Simulation summary

AlCu₃ [P6₃/mmc]; GGA-PBEsol; volume of the unit cell 96.64 Å³; number of formula units Z 2; volume per atom 12.08 Å³
Ba [Im-3m]; r²SCAN; volume of the unit cell 129.3 Å³; number of atoms in the cell 2
HfAg₂TeO₆ [R3]; HSE; conventional cell volume (hexagonal axes, 30 atoms) 422.1 Å³
Al₆Fe₃Ti₂Hf [Imm2]; HSE; unit cell volume 326.6 Å³; number of formula units Z 2